Calculated properties

Rb2O (P-6)
functional: r2SCAN
crystallographic density Dx: 4.33 g cm⁻³
decomposition energy (negative if stable): 31 meV per atom
cohesive energy: 2.47 eV atom⁻¹
observed: Rb2O (Fm-3m): density = 4 g/cm³; Rb2O (cubic, Fm-3m): cohesive energy = 2.569 eV per atom (0 K)